Computed values

- tetragonal NiZn(001) surface, terminated by a half-occupied layer of Zn over Ni: r2SCAN directionally averaged tensile surface stress 1.7 N/m
- NaGeP in R3m: r2SCAN+rVV10 electron band mass 0.29 m0
- Sc2ZnGa9 in P4/mmm: r2SCAN ρ × λ (worst axis) 12.1 ×10⁻¹⁶ Ω m²
- YTa4C4 in I4/m: r2SCAN ρ × λ (worst axis) 28.2 ×10⁻¹⁶ Ω m²
- YMgZn10 in Pmmm: r2SCAN DOS at E_F 0.25 per eV per atom
- WMoTe2S2 in P-6m2: r2SCAN+rVV10 F_vib including zero-point energy at 50 K 39 meV atom⁻¹, F_vib including zero-point energy at 100 K 36 meV atom⁻¹, F_vib including zero-point energy at 200 K 21 meV atom⁻¹, F_vib including zero-point energy at 298 K -4 meV atom⁻¹, F_vib including zero-point energy at 600 K -123 meV atom⁻¹, F_vib including zero-point energy at 1000 K -340 meV atom⁻¹
- BiCuMgS3 in P2_1/m: r2SCAN shifted to the HSE06 gap refractive index (589 nm, nearly ⊥ bc plane) 3.24, real part of the refractive index for E ∥ b at 589 nm 3.49, n(589 nm) at 5° from c 4.18
- TiFe2Si3 in Cmmm: PBEsol Debye temperature from elastic constants 577.1 K
- F-43m HoNiSb(110) on I-42d CuGaS2(110): r2SCAN+rVV10 with HSE06 band edges (remark: 4f levels left out) valence-band edge of HoNiSb above that of CuGaS2 0.906 eV, conduction-band edge of HoNiSb above that of CuGaS2 -0.863 eV
- CaLaAl in R-3m: r2SCAN −ε_1/ε_2 at 633 nm 0.13, solar absorptance α_s (opaque) 42 %, VLT (10 nm film) 20 %, spectral width of the hyperbolic regime 0.00 eV, average interband contribution to Im(ε) in the 800–2500 nm range 30
- MoCrMnGa in F-43m: r2SCAN absorption cross section per unit volume of a small sphere in water from 400 to 700 nm 9.5 μm²/μm³, absorption cross section per unit volume of a small sphere in water from 700 to 1350 nm 3.9 μm²/μm³
- K2NiCl2F2 in C2/m: r2SCAN+U effective density of states in the valence band at 300 K 2.9e+20 per cm³, VB1–VB2 splitting in the spin channel of the VBM 0.08 eV, absolute energy difference between the majority- and minority-spin VBMs 0.45 eV